## Ti₂W (#139)
PBEsol+DMFT results
highest long-lived on-site d-electron moment in the paramagnetic (PM) phase: 0.195 μB
maximum instantaneous local moment of a d shell: 1.631 μB
quasiparticle mass renormalization: 1.154

## CoPt₃ (#139)
PBEsol+DMFT results
highest long-lived on-site d-electron moment in the paramagnetic (PM) phase: 1.655 μB
maximum instantaneous local moment of a d shell: 1.929 μB
quasiparticle mass renormalization: 3.166

## Ta2VO6 (P42/mnm)
PBEsol+DMFT results
remark: not the ground state
highest long-lived on-site d-electron moment in the paramagnetic (PM) phase: 2.895 μB
maximum instantaneous local moment of a d shell: 2.996 μB

## CrIr₄, (110)-cut slab, film thickness ~8 Å, {210}-oriented with respect to the parent cubic axes, Ni in place of the outermost Ir
PBEsol+DMFT results
highest long-lived on-site d-electron moment in the paramagnetic (PM) phase: 1.287 μB
maximum instantaneous local moment of a d shell: 2.439 μB
quasiparticle mass renormalization: 1.743

## CoAgCu₃ (#160), biaxially strained by -3% in the (0001) plane
PBEsol+DMFT results
highest long-lived on-site d-electron moment in the paramagnetic (PM) phase: 1.077 μB
maximum instantaneous local moment of a d shell: 1.699 μB
quasiparticle mass renormalization: 2.799

## Zr₂TaNbN₄ (#156)
PBEsol+DMFT results
highest long-lived on-site d-electron moment in the paramagnetic (PM) phase: 0.070 μB
maximum instantaneous local moment of a d shell: 1.575 μB

## infinite-layer LaNiO₂, uniaxial strain ε = +1.6% along [001]
PBEsol+DMFT results
highest long-lived on-site d-electron moment in the paramagnetic (PM) phase: 0.794 μB
maximum instantaneous local moment of a d shell: 1.085 μB

## Ti4CoO8 (C2/m)
PBEsol+DMFT results
highest long-lived on-site d-electron moment in the paramagnetic (PM) phase: 2.853 μB
maximum instantaneous local moment of a d shell: 2.897 μB

## W₃VSe₈ (#187)
PBEsol+DMFT results
highest long-lived on-site d-electron moment in the paramagnetic (PM) phase: 0.587 μB
maximum instantaneous local moment of a d shell: 1.872 μB
quasiparticle mass renormalization: 1.544

## Ir₂CoPt(112̄0) (#160), 6.7 Å thick
PBEsol+DMFT results
highest long-lived on-site d-electron moment in the paramagnetic (PM) phase: 1.399 μB
maximum instantaneous local moment of a d shell: 1.831 μB
quasiparticle mass renormalization: 2.187

## CuPS (Pmn21)
PBEsol+DMFT results
highest long-lived on-site d-electron moment in the paramagnetic (PM) phase: 0.011 μB
maximum instantaneous local moment of a d shell: 0.487 μB
quasiparticle mass renormalization: 1.008

## Ru₂Al₃ (#139), Pt-for-Al substitution (Pt_Al) (next to 6 Al and 8 Ru), Pt doping level: 6.67%
PBEsol+DMFT results
highest long-lived on-site d-electron moment in the paramagnetic (PM) phase: 0.052 μB
maximum instantaneous local moment of a d shell: 1.398 μB

## YMn2C2 (I4/mmm), on the lattice of YMn2B2
PBEsol+DMFT results
highest long-lived on-site d-electron moment in the paramagnetic (PM) phase: 0.506 μB
maximum instantaneous local moment of a d shell: 1.928 μB
quasiparticle mass renormalization: 1.503

## NiNbO₄(100) (#12), 11.4 Å thick
PBEsol+DMFT results
highest long-lived on-site d-electron moment in the paramagnetic (PM) phase: 1.668 μB
maximum instantaneous local moment of a d shell: 1.785 μB

## MnAu8Cu2, (110) film, about 8 Å thick (on the ordered crystal's own axes), with Ag for the outermost Au
PBEsol+DMFT results
highest long-lived on-site d-electron moment in the paramagnetic (PM) phase: 3.939 μB
maximum instantaneous local moment of a d shell: 4.010 μB

## Nb₄GaC₂P (#187)
PBEsol+DMFT results
highest long-lived on-site d-electron moment in the paramagnetic (PM) phase: 0.079 μB
maximum instantaneous local moment of a d shell: 1.693 μB
quasiparticle mass renormalization: 1.067

## HfTa2Mn3 (P4/mmm), (110) surface, 4.3 Å film
PBEsol+DMFT results
highest long-lived on-site d-electron moment in the paramagnetic (PM) phase: 1.286 μB
maximum instantaneous local moment of a d shell: 2.337 μB
quasiparticle mass renormalization: 2.176

## ZrFeRh4 (F-43m)
PBEsol+DMFT results
highest long-lived on-site d-electron moment in the paramagnetic (PM) phase: 2.906 μB
maximum instantaneous local moment of a d shell: 2.995 μB

## TaFe2Rh (I4/mmm)
PBEsol+DMFT results
highest long-lived on-site d-electron moment in the paramagnetic (PM) phase: 1.364 μB
maximum instantaneous local moment of a d shell: 2.181 μB
quasiparticle mass renormalization: 2.832

## TiAl₃N₄ (#221)
PBEsol+DMFT results
highest long-lived on-site d-electron moment in the paramagnetic (PM) phase: 0.185 μB
maximum instantaneous local moment of a d shell: 1.446 μB
quasiparticle mass renormalization: 1.336

## Mn₃Co₇Pt₂ (#6)
PBEsol+DMFT results
highest long-lived on-site d-electron moment in the paramagnetic (PM) phase: 2.821 μB
maximum instantaneous local moment of a d shell: 3.203 μB

## CuCNS (P63mc), Ti substituting for Cu, 1 in 8
PBEsol+DMFT results
highest long-lived on-site d-electron moment in the paramagnetic (PM) phase: 2.384 μB
maximum instantaneous local moment of a d shell: 2.578 μB

## CoAl₆Si₂ (#189), Ge-for-Si substitution (Ge_Si), Ge doping level: 25%
PBEsol+DMFT results
highest long-lived on-site d-electron moment in the paramagnetic (PM) phase: 0.043 μB
maximum instantaneous local moment of a d shell: 1.294 μB

## Fe3B2 (P4/mbm), at 6 GPa
PBEsol+DMFT results
highest long-lived on-site d-electron moment in the paramagnetic (PM) phase: 1.018 μB
maximum instantaneous local moment of a d shell: 1.987 μB
quasiparticle mass renormalization: 2.584

## HfMnCoRh (#216), +1% [001] uniaxial strain, lateral dimensions fixed
PBEsol+DMFT results
highest long-lived on-site d-electron moment in the paramagnetic (PM) phase: 3.862 μB
maximum instantaneous local moment of a d shell: 3.973 μB

## FeAu3 (Pmmn)
PBEsol+DMFT results
highest long-lived on-site d-electron moment in the paramagnetic (PM) phase: 2.798 μB
maximum instantaneous local moment of a d shell: 2.887 μB

## CsCl-type ZrCo(110), 13.3 Å thick
PBEsol+DMFT results
remark: not the ground state
highest long-lived on-site d-electron moment in the paramagnetic (PM) phase: 0.561 μB
maximum instantaneous local moment of a d shell: 1.530 μB
quasiparticle mass renormalization: 1.632

## MgNiGa (#107)
PBEsol+DMFT results
highest long-lived on-site d-electron moment in the paramagnetic (PM) phase: 0.038 μB
maximum instantaneous local moment of a d shell: 0.914 μB
quasiparticle mass renormalization: 1.137

## Mn₂PtGe (#123)
PBEsol+DMFT results
highest long-lived on-site d-electron moment in the paramagnetic (PM) phase: 3.470 μB
maximum instantaneous local moment of a d shell: 3.644 μB

## Ruddlesden–Popper K₂NiF₄
PBEsol+DMFT results
remark: not the ground state
highest long-lived on-site d-electron moment in the paramagnetic (PM) phase: 1.928 μB
maximum instantaneous local moment of a d shell: 1.946 μB

## Au₅NiAs (#123)
PBEsol+DMFT results
highest long-lived on-site d-electron moment in the paramagnetic (PM) phase: 0.643 μB
maximum instantaneous local moment of a d shell: 1.008 μB

## FeAu₂In (#47)
PBEsol+DMFT results
highest long-lived on-site d-electron moment in the paramagnetic (PM) phase: 2.427 μB
maximum instantaneous local moment of a d shell: 2.630 μB